crystal & symmetry & method & result \\
\hline
GaIn$_2$P$_2$Sb & P1, triclinic & r2SCAN & cell volume V (Z = 1) 159.1 Å³ \\
Ba$_3$Mn$_2$S$_6$ & I4/mmm, tetragonal & optPBE-vdW & unit-cell volume (22 atoms) 563.2 Å³; volume per atom 25.60 Å³ \\
AgClSrTe & P4/nmm, tetragonal & PET-OMAD-S (machine-learned potential) & cell volume (Z = 2) 204.4 Å³ \\
rock-salt LiBr & Fm-3m & PET-OMATPES (a learned potential that was trained on r²SCAN), at its own relaxed structure and not DFT's & unit-cell volume 162.4 Å³; number of formula units Z 4 \\
stibnite (Sb2S3) & Pnma & SCAN+rVV10 & unit cell volume (Z = 4) 489.7 Å³ \\
CoCu$_5$Hf$_3$ & P$\bar{6}$2m, hexagonal & r²SCAN+rVV10 & volume of the conventional unit cell (9 atoms) 132.1 Å³ \\
Au$_4$Pt$_5$ & P$\bar{3}$m1, trigonal & r²SCAN+rVV10 & cell volume 144.5 Å³; number of atoms in the cell 9 \\
Hf3TiGe4 & Cmmm & PBEsol & volume of the unit cell 299.7 Å³; number of formula units Z 2 \\
BiK$_3$O$_6$Zn$_2$ & C2/m, monoclinic & r2SCAN & cell volume (24 atoms) 328.1 Å³ \\
Cu$_3$Gd$_2$S$_5$Tl & Cmcm, orthorhombic & r2SCAN & unit cell volume 906.0 Å³; number of atoms in the cell 44 \\
Ge$_3$PtSSe$_3$ & Cm, monoclinic & PBEsol+U & unit cell volume 353.2 Å³; number of formula units Z 2 \\
cesium monoantimonide & Cmcm, orthorhombic & HSE06+D3 & unit-cell volume (8 atoms) 342.9 Å³ \\
AlPSZn & Pmn2$_1$, orthorhombic & r2SCAN & unit-cell volume (8 atoms) 160.2 Å³; volume per atom 20.02 Å³ \\
sodium tetrachlorogallate & P2$_1$2$_1$2$_1$, orthorhombic & r2SCAN & unit-cell volume 626.4 Å³; number of atoms in the cell 24; volume per atom 26.10 Å³ \\
Mg$_3$O$_4$Zn & P$\bar{6}$m2, hexagonal & vdW-DF-cx & cell volume V 91.67 Å³; number of formula units Z 1 \\
BrCdHgS & Cmmm, orthorhombic & r²SCAN+D3 & unit cell volume (32 atoms) 862.1 Å³ \\
Rb2CeYSe4 & P2/m & r²SCAN+rVV10 & conventional cell volume (8 atoms) 252.3 Å³; volume per atom 31.54 Å³ \\
BiCa$_3$N & P6$_3$/mmc, hexagonal & r²SCAN+rVV10 & cell volume V 245.4 Å³; number of formula units Z 2 \\
AlCaGa$_2$Mg & F222, orthorhombic & TM & unit cell volume 406.1 Å³; number of atoms in the cell 20 \\
Fe2MoO4 & Imma & PBE+U & unit cell volume (Z = 4) 333.8 Å³ \\
RhPdZnGe & P4mm & PET-OMat-S (machine-learned potential) & conventional cell volume 58.46 Å³; number of formula units Z 1; volume per atom 14.62 Å³ \\
C$_4$Cl$_3$CoO$_4$Si & R3, rhombohedral & r²SCAN+D3(BJ) & unit cell volume (hexagonal axes, Z = 3) 732.7 Å³ \\
yttrium orthoaluminate & Imma, orthorhombic & rev-vdW-DF2 & volume of the conventional unit cell 205.2 Å³; number of formula units Z 4 \\
FeIr3Al2 & P-3m1 & PBEsol & volume of the unit cell (Z = 1) 79.84 Å³ \\
TaNb2N & C2/m & r2SCAN & conventional cell volume (Z = 2) 119.0 Å³; volume per atom 14.87 Å³ \\
BiCa$_2$KO$_5$ & Immm, orthorhombic & HSE06 & volume of the unit cell (Z = 2) 276.9 Å³; volume per atom 15.39 Å³ \\
Sc6Rh5Pt & Cmmm & r2SCAN & unit-cell volume 401.8 Å³; number of atoms in the cell 24 \\
Br$_8$CrK$_3$Tl$_3$ & C2/m, monoclinic & r²SCAN+U+rVV10 & unit cell volume (30 atoms) 1094 Å³ \\
α-nickel(II) sulfide & - & BLYP & unit cell volume 57.48 Å³; number of formula units Z 2 \\
columbite titanium dioxide & - & rigid-ion Morse (force field) & conventional cell volume 124.9 Å³; number of formula units Z 4 \\
SiSn & F$\bar{4}$3m, cubic & GFN1-xTB (tight binding) & conventional cell volume 219.6 Å³; number of formula units Z 4; volume per atom 27.45 Å³ \\
CrRbS$_2$ & R3m, rhombohedral & HSE06 & volume of the conventional unit cell (hexagonal axes) 259.5 Å³; number of formula units Z 3 \\